Simulation summary

compound, symmetry, method, result
CoNb5, Cmmm, MACE-MPA-0 (machine-learned potential), conventional cell volume 202.9 Å³; number of atoms in the cell 12; volume per atom 16.91 Å³
AgRbS3, C2/c, r2SCAN, cell volume V (Z = 4) 544.5 Å³
Zn2Mg6PN, P4/mmm, PBE, conventional cell volume 196.4 Å³; number of atoms in the cell 10
TcMnNiO4, Imma, r²SCAN+U, unit-cell volume 318.4 Å³; number of formula units Z 4
Ca2SrBr6, Pbcn, r²SCAN+rVV10, cell volume (36 atoms) 1162 Å³
Tl2SnF2Br3Cl, Cm, r²SCAN+rVV10, cell volume V (18 atoms) 475.5 Å³
Pd3Zr3Mg2, P6_3/mcm, r2SCAN, unit cell volume 301.1 Å³; number of atoms in the cell 16
InZnCaBa, F-43m, PBEsol, conventional cell volume (Z = 4) 483.4 Å³
Y2Tl2S3O, Pm, PET-MAD-S 1.6 (machine-learned potential), volume of the unit cell (8 atoms) 197.7 Å³
Al2TiRu3, P-3m1, PET-OMat-S (machine-learned potential), unit cell volume 83.64 Å³; number of atoms in the cell 6; volume per atom 13.94 Å³
BiSnIn2Cu4, Pmm2, r2SCAN, unit cell volume 152.8 Å³; number of formula units Z 1
GaIn2N3, P-3m1, GFN1-xTB (tight binding), conventional cell volume 78.51 Å³; number of atoms in the cell 6